Simulation summary

Pb$_6$O$_4$(BO$_3$)(NO$_3$) [#59] by r²SCAN+rVV10 => N 2p orbital occupancy per atom 1.8, N 2p-band center vs. VBM (occupied states) -8.83 eV, O 2p orbital occupancy per atom 4.8, O 2p-band center vs. VBM (occupied states) -2.95 eV
BaErMn$_2$O$_5$ [#129] by r²SCAN+U => Ba 5p orbital occupancy per atom 5.9, Ba 5p-band center vs. E$_F$ (occupied states) -12.88 eV, Er 5d orbital occupancy per atom 1.2, Er 5d-band center vs. E$_F$ (occupied states) -4.93 eV, Mn 3d orbital occupancy per atom 5.1, Mn 3d-band center vs. E$_F$ (occupied states) -4.03 eV
PrRhGe [#62] by r2SCAN => Pr 5d orbital occupancy per atom 2.2, Pr 5d-band center vs. E$_F$ (occupied states) -2.40 eV, Rh 4d orbital occupancy per atom 8.3, Rh 4d-band center vs. E$_F$ (occupied states) -2.47 eV, Ge 4s orbital occupancy per atom 1.4, Ge 4s-band center vs. E$_F$ (occupied states) -8.91 eV
RbK(OH)Cl [P21/m] by r2SCAN => Rb 4p orbital occupancy per atom 6.0, Rb 4p-band center vs. VBM (occupied states) -9.11 eV, K 3p orbital occupancy per atom 6.0, K 3p-band center vs. VBM (occupied states) -11.85 eV, O 2p orbital occupancy per atom 5.2, O 2p-band center vs. VBM (occupied states) -0.92 eV
Tl$_3$Mn$_2$HfTe$_6$ [#12] by r²SCAN+rVV10 => Te 5s orbital occupancy per atom 1.8, Te 5s-band center vs. E$_F$ (occupied states) -11.13 eV, Te 5p orbital occupancy per atom 4.6, Te 5p-band center vs. E$_F$ (occupied states) -2.61 eV
ScRuCuGa [#216] by r2SCAN => Sc 3d orbital occupancy per atom 1.9, Sc 3d-band center vs. E$_F$ (occupied states) -2.46 eV, Ru 4d orbital occupancy per atom 7.6, Ru 4d-band center vs. E$_F$ (occupied states) -2.05 eV, Cu 3d orbital occupancy per atom 9.7, Cu 3d-band center vs. E$_F$ (occupied states) -3.67 eV
LiSmCu$_2$P$_2$ [#164] by r2SCAN => Sm 5d orbital occupancy per atom 2.3, Cu 3d orbital occupancy per atom 9.7, Cu 3d-band center vs. E$_F$ (occupied states) -3.65 eV, P 3p orbital occupancy per atom 4.2, P 3p-band center vs. E$_F$ (occupied states) -3.90 eV
KAg$_2$(SeO$_3$)$_2$ [#2] by r2SCAN => O 2p orbital occupancy per atom 4.9, O 2p-band center vs. VBM (occupied states) -3.27 eV
La$_2$Ir$_3$Al [#166] by r2SCAN => Al 3p orbital occupancy per atom 2.1, Al 3p-band center vs. E$_F$ (occupied states) -3.39 eV
Sr3Ga3Ge2SbO14 [P321] by r2SCAN => Ga 4s orbital occupancy per atom 0.5, Ga 4s-band center vs. VBM (occupied states) -5.31 eV, Ga 4p orbital occupancy per atom 0.8, Ga 4p-band center vs. VBM (occupied states) -3.04 eV, Ge 4s orbital occupancy per atom 0.6, Ge 4s-band center vs. VBM (occupied states) -6.48 eV
Mn2RuPt9 [P4/mmm] by r2SCAN => Mn 3d orbital occupancy per atom 5.5, Mn 3d-band center vs. E$_F$ (occupied states) -2.88 eV, Ru 4d orbital occupancy per atom 7.0, Ru 4d-band center vs. E$_F$ (occupied states) -3.22 eV, Pt 5d orbital occupancy per atom 9.0, Pt 5d-band center vs. E$_F$ (occupied states) -3.51 eV
ScHfRuRh [#99] by r2SCAN => Sc 3d orbital occupancy per atom 1.8, Sc 3d-band center vs. E$_F$ (occupied states) -2.56 eV, Hf 5d orbital occupancy per atom 2.9, Hf 5d-band center vs. E$_F$ (occupied states) -3.17 eV, Ru 4d orbital occupancy per atom 7.4, Ru 4d-band center vs. E$_F$ (occupied states) -2.60 eV